Computed values

Mg<sub>2</sub>TcO<sub>4</sub> (Imm2)
functional: r2SCAN meta-GGA
energy above the ground-state hull: 0.0 meV atom⁻¹
cohesion energy: 5.43 eV/atom
mass density: 4.59 g/cm^3

Rb<sub>2</sub>Ca<sub>2</sub>BiAs (P4mm)
functional: r²SCAN+rVV10
energy above the ground-state hull: 14 meV atom⁻¹
cohesion energy: 2.90 eV/atom
mass density: 3.88 g/cm^3
energy of formation including the spin-orbit interaction: -0.940 eV/atom

monoclinic potassium neodymium erbium oxide K3Nd2ErO6 (C2/m)
functional: r2SCAN meta-GGA
remark: 4f levels left out
energy above the ground-state hull: 9 meV atom⁻¹
mass density: 5.44 g/cm^3

HgPaF<sub>6</sub> (Fm-3m)
functional: r2SCAN meta-GGA
energy above the ground-state hull: 179 meV atom⁻¹
cohesion energy: 4.70 eV/atom
mass density: 4.27 g/cm^3
energy of formation including the spin-orbit interaction: -3.193 eV/atom

Li2SrCoO4 (I-42m)
functional: r²SCAN+U
energy above the ground-state hull: 38 meV atom⁻¹
mass density: 3.97 g/cm^3

Li<sub>3</sub>Cd<sub>2</sub>AuO<sub>6</sub> (C2/m)
functional: r2SCAN meta-GGA
energy above the ground-state hull: 43 meV atom⁻¹
cohesion energy: 3.53 eV/atom
mass density: 6.72 g/cm^3
energy of formation including the spin-orbit interaction: -1.271 eV/atom

TlRuF5 (C2/c)
functional: r2SCAN meta-GGA
energy above the ground-state hull: 12 meV atom⁻¹
cohesion energy: 3.85 eV/atom
mass density: 5.83 g/cm^3
energy of formation including the spin-orbit interaction: -1.995 eV/atom

V<sub>3</sub>(PO<sub>4</sub>)<sub>4</sub> (P2<sub>1</sub>/c)
functional: r²SCAN+U
energy above the ground-state hull: 23 meV atom⁻¹
mass density: 3.07 g/cm^3

TlCdO(PO<sub>4</sub>) (C2/c)
functional: r2SCAN meta-GGA
energy above the ground-state hull: 43 meV atom⁻¹
cohesion energy: 4.26 eV/atom
mass density: 6.74 g/cm^3
energy of formation including the spin-orbit interaction: -1.655 eV/atom

CsAlH<sub>2</sub> (Cmcm)
functional: r2SCAN meta-GGA
energy above the ground-state hull: 2 meV atom⁻¹
cohesion energy: 2.50 eV/atom
mass density: 2.81 g/cm^3

RbKHfTe<sub>3</sub> (P2<sub>1</sub>/m)
functional: r²SCAN+rVV10
energy above the ground-state hull: 5 meV atom⁻¹
cohesion energy: 3.83 eV/atom
mass density: 5.34 g/cm^3
energy of formation including the spin-orbit interaction: -1.167 eV/atom

SrZnOS (strontium zinc oxysulfide) (P6<sub>3</sub>mc)
functional: r2SCAN meta-GGA
energy above the ground-state hull: 0.0 meV atom⁻¹
cohesion energy: 4.32 eV/atom
mass density: 4.35 g/cm^3

Ca<sub>2</sub>PdF<sub>6</sub> (P4<sub>2</sub>/mnm)
functional: r2SCAN meta-GGA
energy above the ground-state hull: 69 meV atom⁻¹
cohesion energy: 4.74 eV/atom
mass density: 3.63 g/cm^3

Al<sub>2</sub>PuCmO<sub>6</sub> (Cm)
functional: r2SCAN meta-GGA
energy above the ground-state hull: 5 meV atom⁻¹
cohesion energy: 6.57 eV/atom
mass density: 10.08 g/cm^3
net magnetisation: 2 μB per formula unit
energy of formation including the spin-orbit interaction: -3.424 eV/atom

monoclinic barium europium aluminum oxide Ba2EuAlO5 (P2_1)
functional: r2SCAN meta-GGA
energy above the ground-state hull: 0.0 meV atom⁻¹
cohesion energy: 5.80 eV/atom
mass density: 6.03 g/cm^3

Bi<sub>2</sub>AlS<sub>4</sub>I (C2/m)
functional: r²SCAN+rVV10
energy above the ground-state hull: 38 meV atom⁻¹
cohesion energy: 3.51 eV/atom
mass density: 5.69 g/cm^3
energy of formation including the spin-orbit interaction: -0.610 eV/atom